Calculated properties

crystal & space group & method & result \\
\hline
zinc-blende SnGe & - & DFT-PBE & cell volume V 240.0 Å³; number of formula units Z 4 \\
ZrH4 & Cmcm & DFT (LDA) & conventional cell volume 183.7 Å³; number of atoms in the cell 20; volume per atom 9.186 Å³ \\